First-principles data

C15H18F2O4 in P21; HSE06; calculated minimum direct band gap 5.67 eV; bandgap calculated with spin–orbit coupling (SOC) 5.64 eV
CsNa2Fe3P4O14Cl in #15; HSE06; calculated minimum direct band gap 4.24 eV